At the r2SCAN+D3(BJ) level, the hafnium platinum sulfide HfPt3S8 in No. 12 shows a conventional cell volume (24 atoms) of 483.7 Å³. At the DFT (r2SCAN) level, the barium strontium aluminum arsenide Ba2SrAl2As4 in No. 12 shows a conventional cell volume (18 atoms) of 511.3 Å³. According to r2SCAN+U+rVV10, CdMn2O4 in I41/amd has a conventional cell volume of 332.4 Å³ and a number of formula units Z of 4. According to hybrid DFT (HSE06), the calcium indium tantalum oxide Ca2InTaO6 in No. 14 has a conventional cell volume (Z = 2) of 249.6 Å³.